Simulation summary

* CuSc₃O₆ (space group No. 206): DFT-r2SCAN enthalpy of formation -3.0 eV per atom
* SiGe₃ (space group No. 166): PBEsol+SOC (remark: doubtful: it includes the strain energy of another functional's geometry) enthalpy of formation 0.0 eV per atom
* Mg₄Hg₂Se₄TeS (space group No. 8): DFT-r2SCAN enthalpy of formation -1.0 eV per atom
* UFe2In (space group Fm-3m): MS0 (remark: doubtful) enthalpy of formation 0.2 eV per atom
* V₅Cr₄ (space group No. 139): MACE-MPA-0 (machine-learned potential) enthalpy of formation -0.1 eV per atom
* Hg₃CdBr₈ (space group No. 166): r2SCAN+rVV10 enthalpy of formation -0.7 eV per atom
* Hf₃VFe₄ (space group No. 123): DFT-r2SCAN enthalpy of formation -0.1 eV per atom
* Hf₃Zr₃AuSb₂ (space group No. 189): DFT-r2SCAN enthalpy of formation -0.6 eV per atom
* TlCeTe2 (space group R-3m): r2SCAN+rVV10 enthalpy of formation -1.2 eV per atom
* PaCoNi2Be2 (space group Cmmm): DFT-r2SCAN enthalpy of formation -0.3 eV per atom
* MoO₃ (molybdic oxide) (space group No. 197): r2SCAN+U enthalpy of formation -1.9 eV per atom [experiment: MoO3 (Pnma): formation enthalpy -744.6 kJ/mol (298 K)]
* LaAg2Si2 (space group I4/mmm): DFT-HSE06 (remark: doubtful: it includes the strain energy of another functional's geometry) enthalpy of formation -0.5 eV per atom